{"formula": "CsPO2N2H4", "sg": "P43212", "xc": "DFT (r2SCAN)", "energy above hull [meV/atom]": 0.0, "cohesive energy [eV/atom]": 4.02, "density [g/cm³]": 3.12}
{"formula": "KNa2AgCl4", "sg": "No. 63", "xc": "r2SCAN+rVV10", "energy above hull [meV/atom]": 47, "cohesive energy [eV/atom]": 3.22, "density [g/cm³]": 2.83}
{"formula": "Na2OsBr6", "sg": "No. 14", "xc": "r2SCAN+rVV10", "energy above hull [meV/atom]": 7, "cohesive energy [eV/atom]": 3.11, "density [g/cm³]": 4.94, "formation energy with spin-orbit coupling [eV/atom]": -0.921}
{"formula": "BaZn2SnCl8", "sg": "No. 147", "xc": "r2SCAN+rVV10", "energy above hull [meV/atom]": 68, "cohesive energy [eV/atom]": 3.34, "density [g/cm³]": 3.46, "formation energy with spin-orbit coupling [eV/atom]": -1.705}